Simulation summary

| crystal | symmetry | system | functional | remark | result |
|---|---|---|---|---|---|
| Sm2CuAsSe2 | R3m, rhombohedral | temperature: 300 | Boltzmann equation in PET-OMat, on a structure that the potential relaxed and DFT didn't | - | average phonon thermal conductivity at 300 K from Boltzmann transport with an ML potential 2.68 W/mK; largest eigenvalue of the κl tensor at 300 K (MLIP + BTE) 3.12 W/mK; lowest directional lattice thermal conductivity at 300 K from the Boltzmann transport equation with a machine-learning interatomic potential 1.80 W/mK; max-to-min anisotropy ratio of the phonon thermal conductivity at 300 K from BTE calculations with a machine-learned force field 1.73; isotopically pure mean κL at 300 K (MLIP, BTE) 2.70 W/mK; average phonon linewidth-to-frequency ratio at 300 K from the Boltzmann transport equation with a machine-learned interatomic potential 3.4 % |
| LiInGeS4 | Pc, monoclinic | - | DD-r2SCANH with spin-orbit coupling | - | DD-r2SCANH minimum direct gap minus fundamental gap 0.00 eV |
| YSe2S | Cmcm, orthorhombic | - | r2SCAN+rVV10 | - | width of the transparency window above the lowest plasmon 0.00 eV; width of the photon-energy interval showing hyperbolic behaviour 2.53 eV; chroma C* 18; perceptual lightness L* 86; a* -5; yellowness (b*) 17 |
| ZrIn3 | I4/mmm, tetragonal | - | the RPA on formation and cohesion (on PBEsol's orbitals) | - | atomisation energy per atom within the random phase approximation (RPA) 3.58 eV/atom |
| rhombohedral Bi2Te3 | R-3m | sheet, 1 layer | r2SCAN+rVV10 | - | energy of cleavage 0.30 J m-2 |
| BaPtP | P63/mmc | - | r²SCAN | - | magnetic moment per atom 0.00 μB/atom |
| dicobalt arsenide | P-62m, hexagonal | - | r²SCAN | the magnetic order is undecided | magnetic moment per atom 0.60 μB/atom |
| Ru3Ag | P4/mmm, tetragonal | - | r2SCAN+SOC | doubtful | average Fermi velocity 3.812 10⁵ m/s |
| thorium monosilicide | Fm-3m, cubic | - | phonons alone in r2SCAN, at 300 K | - | electronic mean free path ℓ at T = 300 K 24.7 nm |
| MgZnO2 | R-3m | - | r²SCAN | - | E_f -2.27 eV/atom |
| NiAl2 | - | (001)-cut slab, approximately 12 Å in thickness, {001}-oriented in the parent tetragonal frame, indium in place of the outermost aluminum | GGA-PBE | - | density of states within about 0.2 eV of the Fermi energy 0.534 states/eV per atom |
| Ba2RuCl6 | Fm-3m | - | r2SCAN+rVV10 | - | cell volume per atom 24.1 A^3/atom |
| Ni3O | P6_322, hexagonal | - | GGA-PBEsol | - | computed electronic band gap 0.00 eV |
| MoAg | P4/nmm | on the lattice of ZrAg | GGA-PBEsol | - | ⟨dNN⟩ 2.808 angstrom; average Mo-site bond length (14 nearest neighbors) 3.092 angstrom |
| Cd6Ti6TeO20 | P1, triclinic | - | r²SCAN | - | density 5.96 g/cm³; E_hull (compound itself excluded from the hull) 67 meV atom⁻¹; cohesive energy 5.19 eV/atom |
| CsKPa2Si4O14 | Amm2, orthorhombic | - | r²SCAN | - | E_f -3.21 eV/atom |